According to DFT-r2SCAN, Co2Si (Pnma) has a work of adhesion to the (001) face of MgO calculated with the r²SCAN meta-GGA of 0.49 J/m^2, a γ_int with MgO(001) (r²SCAN) of 2.82 J/m^2 and a Wad/W_coh on MgO(001) (r2SCAN) of 0.11.